Simulation summary

crystal; symmetry; case; functional; remark; result; measured
tetragonal Al2 As1 B1 P2; I-4m2; -; r2SCAN; -; volume per atom 18 Å^3/atom; -
orthorhombic Sb2 Zn1; Pna2_1; temperature: 900, bands: hse06, carriers: electrons, doping: 19; r2SCAN's bands fitted to HSE06's (with spin-orbit coupling); -; band-gap energy of the bands employed, from HSE06 with spin-orbit coupling (SOC) 1.16 eV; -
rhombohedral Ba1 C1 Ge1; R-3m; -; r2SCAN; -; "ρ 4.76 g/cm³; energy relative to competing phases 177 meV per atom; E_coh per atom 4.83 eV atom⁻¹; Fermi-level density of states 0.04 per eV per atom"; -
tetragonal rutile tin dioxide; -; (110) surface plane, O termination above Sn2O2; r2SCAN; -; surface relaxation Δz of the outer O atoms (relative to the slab center, outward positive) 0.06 Å; -
Zn2Si2SbAs3; C2; -; r2SCAN; signs depend on the cell's orientation; "second-order NLO tensor element d23 -90.2 pm/V; second-order NLO tensor element d16 86.0 pm/V; second-order NLO tensor element d14 -76.3 pm/V; second-order NLO tensor element d22 -14.3 pm/V"; -
orthorhombic magnesium selenite (MgSeO3); Pnma; N replacing O (N_O), 4c (0.07, 0.25, 0.82); HSE06; -; "charge-state transition level (+1/0) referenced to the VBM 0.64 eV; charge-state transition level (+1/0) under the CBM 4.97 eV; charge-state transition level (0/−1) referenced to the VBM 2.25 eV; charge-state transition level (0/−1) under the CBM 3.36 eV"; -
tetragonal La1 O8 Sb2 Y1; I-4; -; r2SCAN; signs depend on the cell's orientation; "d14 coefficient -3.4 pC/N; d15 coefficient 0.0 pC/N; d31 coefficient 0.1 pC/N; d36 coefficient -2.2 pC/N"; -
Y6Au5Sn; Cmmm; -; r2SCAN; -; density of states at the Fermi level with spin-orbit coupling 0.55 per eV per atom; -
trigonal Ba1 F6 Mg1 V1; P-31c; evaluated at temperature T = 300 K; r2SCAN+U; -; "heat-carrier mean free path (median) 8.7 nm; median group velocity vg of the heat carriers 2.5 km s⁻¹; median τph (heat carriers) 3.3 ps"; -
GaAl2P3; Cc; at 300 K; r2SCAN; -; "κph ∥ a 38 W m⁻¹ K⁻¹; b-axis lattice thermal conductivity 35 W m⁻¹ K⁻¹; lattice thermal conductivity along the c axis 40 W m⁻¹ K⁻¹"; -
CoNi2IrAl4; R-3m; -; r2SCAN; -; "ratio of absorption cross-section to particle volume for a small sphere suspended in water at wavelengths of 400 to 700 nm 20 μm²/μm³; ratio of absorption cross-section to particle volume for a small sphere suspended in water at wavelengths of 700 to 1350 nm 6.7 μm²/μm³"; -
tetragonal Cu1 Rh4 Sn3 Sr2; P-4m2; -; r2SCAN; metallic, and in good metals electrons carry most of the heat; "Pugh's ratio B/G 3.18; compressional wave velocity 4.28 km s⁻¹; speed of sound (transverse waves) 2.01 km s⁻¹; Debye velocity 2.27 km s⁻¹; Debye temperature 244 K; minimum lattice contribution to the thermal conductivity 0.60 W m⁻¹ K⁻¹"; -
orthorhombic Mn6 Ni1 Pd1; Pmm2; -; r2SCAN; doubtful; calculated E_gap 0.0 eV; -
cubic ordered Sn0.5Ge0.5; F-43m; +3% equibiaxial strain in (001); GFN1-xTB (tight binding); -; "E_strain 10.59 meV per atom; average of the two in-plane principal stresses (tension taken as positive) 1.966 GPa"; -
rhombohedral Mg1 O6 Pt1 Sr3; R-3c; O self-interstitial (O_i), under the most favorable growth conditions for the defect; r2SCAN with HSE06 band edges; further charges may be stable; "defect formation energy of the +2 charge state for EF at the valence band edge 3.01 eV; defect formation energy of the 0 charge state for EF at the valence band edge 2.39 eV; defect formation energy of the -1 charge state for EF at the valence band edge 4.54 eV; defect formation energy of the -2 charge state for EF at the valence band edge 7.07 eV"; -
tetragonal Fe4 Mn1 V5; P4/mmm; -1.5% equibiaxial strain in (001); PBEsol+SOC; -; net spin moment 0.3 μB per atom; -
tetragonal InGaP2(001) [zincblende (100)]/cubic MgS(100) junction; -; -; r2SCAN+rVV10; -; "interface separation energy 0.42 J/m^2; minimum distance across the interface d_min 2.45 Å; interface dipole 1.20 eV"; -
tetragonal Ba3 Ge1 O5; I4/mcm; vacant O site (Va_O), 4c (0, 0, 0); DD-RSH-CAM; "further charges may be stable; The perfect crystal gains by a distortion that a defect or a carrier set off in another calculation, so it is probably unstable at 0 K, and these numbers are for the undistorted form"; "charge-state transition level (+2/+1) referenced to the VBM 3.69 eV; charge-state transition level (+2/+1) under the CBM 2.31 eV; charge-state transition level (+1/0) referenced to the VBM 4.91 eV; charge-state transition level (+1/0) under the CBM 1.09 eV"; -
junction between Si0.09375Ge0.90625 and Hg0.25Zn0.5Cd0.25S (substrate: GaAs(110)); -; -; HSE06 + SOC; this method failed a lab check: barrier for electrons; conduction band offset of the second layer with respect to the first layer -0.507 eV; -
tetragonal Ba1 Cu2 Ga1 S4; I-42m; (100) surface plane, film thickness 9.5 Å; r2SCAN; doubtful: the cell's symmetry or starting geometry may have kept it from a lower structure; height difference between the highest and lowest nuclei in the film 8.979 Å; -
trigonal Ba1 Mg1 Na2 O8 P2; P-3; -; r2SCAN; -; "per-axis rms displacement of Na atoms from equilibrium at 298 K 0.123 Å; per-axis rms displacement of Ba atoms from equilibrium at 298 K 0.094 Å; per-axis rms displacement of Mg atoms from equilibrium at 298 K 0.076 Å; per-axis rms displacement of P atoms from equilibrium at 298 K 0.069 Å; per-axis rms displacement of O atoms from equilibrium at 298 K 0.100 Å"; -
silicon (Si); -; interstitial Mn (Mn_i) diffusion, charge state 0, unpaired electrons: 3; r2SCAN; The lowest form's or the saddle's largest moves, in the smaller cell and then in HSE06, add up to over 0.8 Å, so HSE06's value is less sure; three-dimensional migration energy 0.67 eV; -
triclinic C22H30N2O12; P-1; -; r2SCAN+rVV10; -; "main component Vzz of the EFG tensor at N -4.00 ×10²¹ V/m²; EFG asymmetry parameter η at the N site 0.08; modulus of the nitrogen nuclear quadrupole coupling e²Qq/h 1.98 MHz; highest pure quadrupole resonance frequency of nitrogen 1.52 MHz"; -
trigonal Ru2 Sc3 Zn1; P-3m1; -; r2SCAN; -; "mean Bader effective charge QB of Sc 1.48 e; mean Bader effective charge QB of Ru -1.78 e; mean Bader effective charge QB of Zn -0.87 e"; -
triclinic C18H30F2O2P2; P-1; -; r2SCAN+rVV10; -; "hole effective mass along [001] 6.9 m_0; hole mass along an axis tilted 13° from [110] 33 m_0"; -
alpha-europium molybdate; -; -; r2SCAN; -; "dNN(Mo–O) 1.74 Å; dNN(Eu–O) 2.37 Å"; -
monoclinic indium sulfide (In2S3); P2_1/m; -; r2SCAN; -; formation enthalpy -0.7 eV atom⁻¹; In2S3 (I41/amd): formation enthalpy = -85 kcal/mol (298 K)
monoclinic ordered Sr2.5Ca2.5Mg; C2/m; -; r2SCAN; -; volume per atom 44 Å^3/atom; -
trigonal Au1 Ba6 Cu1; P-31c; -; r2SCAN; -; density of states at the Fermi level with spin-orbit coupling 0.74 per eV per atom; -
orthorhombic Ni1 Sn8 Sr4; Pmm2; -; r2SCAN; -; "N_4d(EF) of Sr in states/(eV·Sr atom) 0.42; N_3d(EF) of Ni in states/(eV·Ni atom) 0.47; N_5s(EF) of Sn in states/(eV·Sn atom) 0.062; N_5p(EF) of Sn in states/(eV·Sn atom) 0.48"; -
amorphous Sb16Ge6Te71S7; -; -; r2SCAN+rVV10; a learned potential made the glass; "mass density 5.608 g/cm³; E-modulus 20.9 GPa; mean coordination number (MCN) 2.47; average bond distance 2.784 Å; formation energy 0.0325 eV atom⁻¹"; -
rhombohedral C2 K1 O6 Sc1; R-3c; (0001) surface plane; r2SCAN; -; surface formation energy 0.4 J/m^2; -